Calculated properties

Q: What does r2SCAN+rVV10 with HSE06 band edges give for Al on Te's site in Te2SeO7 in Pmn21 (in equilibrium with the phases into which the crystal would decompose) (remark: further charges may be stable)?
A: The defect formation energy E^f for a mid-gap Fermi level is 0.51 eV.

Task: estimate the r2SCAN with HSE06 band edges result for Ba on the Rb site (Ba_{Rb}) in RbDyO2 in R-3m (growth conditions giving the lowest defect formation energy) (remark: further charges may be stable).
Answer: defect formation energy E^f for a mid-gap Fermi level -0.16 eV

Task: estimate the r2SCAN with HSE06 band edges result for O on the Se site (O_{Se}) in Cu3PSe4 in I-42m (growth conditions giving the lowest defect formation energy).
Answer: defect formation energy E^f for a mid-gap Fermi level 1.07 eV

Task: estimate the r2SCAN with HSE06 band edges result for a Mg antisite on the Ga site (Mg_{Ga}) in CuMg2GaS4 in I-42m (growth conditions giving the lowest defect formation energy) (remark: further charges may be stable).
Answer: defect formation energy E^f for a mid-gap Fermi level 0.21 eV

Q: What does r2SCAN with HSE06 band edges give for interstitial Cu in CuNb3O8 in P21/c (in the growth that favours it most) (remark: further charges may be stable)?
A: The defect formation energy E^f for a mid-gap Fermi level is 1.70 eV.

Task: estimate the r2SCAN+rVV10 with HSE06 band edges result for As on the Mo site (As_{Mo}) in 2H-MoS2 in P63/mmc (growth conditions giving the lowest defect formation energy).
Answer: defect formation energy E^f for a mid-gap Fermi level 2.81 eV

Task: estimate the r2SCAN with HSE06 band edges result for Cl on the O site (Cl_{O}) in Zn2As2O7 in C2/c (8f site at (0.05, 0.35, 0.44), most favorable growth conditions for the defect).
Answer: defect formation energy E^f for a mid-gap Fermi level 1.15 eV

Q: What does r2SCAN+rVV10 with HSE06 band edges give for the Ti self-interstitial (Ti_{i}) in RbTi2Br9 in P2/c (in equilibrium with the host's decomposition products) (remark: further charges may be stable)?
A: The defect formation energy E^f for a mid-gap Fermi level is 0.38 eV.

Task: estimate the r2SCAN+rVV10 with HSE06 band edges result for interstitial Sc in CdSc2Se4 in Fd-3m (in the growth that favours it most) (remark: further charges may be stable).
Answer: defect formation energy E^f for a mid-gap Fermi level 0.52 eV

Task: estimate the r2SCAN with HSE06 band edges result for an Ag antisite on the Mg site (Ag_{Mg}) in AgMgGaF6 in P-31c (growth conditions giving the lowest defect formation energy) (remark: further charges may be stable).
Answer: defect formation energy E^f for a mid-gap Fermi level -0.15 eV

Task: estimate the r2SCAN with HSE06 band edges result for O vacancy in Ca4NiO6 in R-3c (in equilibrium with the phases into which the crystal would decompose).
Answer: defect formation energy E^f for a mid-gap Fermi level 1.61 eV

Q: What does r2SCAN+rVV10 with HSE06 band edges give for F on Te's site in ScSbTe3 in Pnma (site 4c at 0.49 0.25 0.62, in the growth that favours it most)?
A: The defect formation energy E^f for a mid-gap Fermi level is 1.20 eV.

Q: What does r2SCAN+rVV10 with HSE06 band edges give for S on the P site (S_{P}) in o-SiP (4a (0, 0.0, 0.64), allowed μi giving the lowest defect ΔHf)?
A: The defect formation energy E^f for a mid-gap Fermi level is 0.97 eV.

Q: What does r2SCAN with HSE06 band edges give for a vacancy on the S sublattice (V_{S}) in CuZn2AlS4 in I-42m (growth conditions giving the lowest defect formation energy)?
A: The defect formation energy E^f for a mid-gap Fermi level is 2.53 eV.

Task: estimate the r2SCAN with HSE06 band edges result for H in an interstitial position (H_{i}) in Ba2LaBiO6 in C2/m (growth conditions giving the lowest defect formation energy) (remark: further charges may be stable).
Answer: defect formation energy E^f for a mid-gap Fermi level 0.26 eV

Task: estimate the r2SCAN with HSE06 band edges result for a vacancy on the Mg sublattice (V_{Mg}) in ilmenite-type MgSnO3 in R-3 (growth conditions giving the lowest defect formation energy).
Answer: defect formation energy E^f for a mid-gap Fermi level 3.99 eV